formula	symmetry	case	theory	result	observed
Sc2MgGe2	P4/mbm	-	r2SCAN	density 4.47 g cm⁻³; decomposition energy (negative if stable) -17 meV per atom; cohesive energy E_c 4.27 eV atom⁻¹; density of states at the Fermi energy 0.28 per eV per atom	-
TaWGe2Si2	P4mm	-	MACE-MPA-0 (machine-learned potential)	heat of formation -0.20 eV atom⁻¹	-
fcc scandium	-	-	PBEsol	DOS within ~0.4 eV of E_F 1.790 states/eV per atom; VRH shear modulus G 24.97 GPa; aggregate Young's modulus Y (VRH) 64.90 GPa; energy with respect to the hexagonal close-packed structure 47.43 meV per atom; Poisson's ratio (Hill) 0.300; longitudinal sound speed in the polycrystalline material 5.250 km s⁻¹	Sc (P63/mmc): shear modulus = 29.4 GPa (298 K), Poisson's ratio = 0.269, longitudinal speed of sound = 5.57 km/s; Sc (hexagonal, P63/mmc): Young's modulus = 74.4 GPa
Zn2CdS2Se	Imm2	-	PBEsol	heat of formation -0.69 eV atom⁻¹	-
2H-LiNbS2	P63/mmc	at 3 GPa	TASK	calculated band-gap energy 1.03 eV	-
Fe3F8	C2/m	-	r²SCAN+U+rVV10	max. atomic moment 4.02 Bohr magnetons; J_s 0.50 T; energy gain of the FM state over the most stable alternative spin configuration -35 meV per magnetic atom	-
Al2AsSb	P-4m2	-	PBEsol	electron effective mass m* 0.13 m₀	-
Y4Cu3Ga2Ge3 (yttrium copper gallium germanide)	P-6m2	-	PBE	density 6.25 g cm⁻³; decomposition energy (negative if stable) 62 meV per atom; cohesive energy E_c 4.28 eV atom⁻¹; density of states at the Fermi energy 0.53 per eV per atom	-
wurtzite CdS	P63mc	-	SCAN	calculated smallest direct gap 1.561 eV	band gap = 2.5 eV (wurtzite)
Co3SnN (cobalt tin nitride)	Pm-3m	double counting: fixed, kelvin: 600	PBEsol+DMFT at 600 K with a fixed double counting, paramagnetic	calculated paramagnetic-phase band gap from dynamical mean-field theory 0.0 eV; m*/m_band (DMFT) 1.9; Sommerfeld coefficient γ per formula unit from DMFT 36.8 mJ/(mol K²); largest long-lived local moment along one axis in paramagnetic DMFT 0.4 Bohr magnetons; largest unscreened (instantaneous) local moment along one axis within DMFT 1.46 Bohr magnetons	-
HgCdSSe	P3m1	-	PBE	lowest optical-branch frequency at the BZ center (negative for an imaginary mode) 29.51 1/cm	-
ScCr4N5 (scandium chromium nitride)	I4/m	-	r²SCAN+rVV10	max. atomic moment 2.32 Bohr magnetons; J_s 0.00 T; energy gain of the FM state over the most stable alternative spin configuration -195.7 meV per magnetic atom	-